[r2SCAN shifted to the HSE06 gap] monoclinic Ca4BiO13P3 [P2_1/m]: RI at 589 nm (along b) = 1.77, index of refraction at 28° to the a-axis for a wavelength of 589 nm = 1.79, refractive index (589 nm, 58° from c) = 1.81
[r2SCAN] M-TaNdO4 (remark: without LO-TO splitting): ω_max(Γ) = 816 cm-1